First-principles data

formula; symmetry; method; bulk elastic modulus [GPa]
La2RhAu3Ga4; P-4m2; DFT (r2SCAN); 106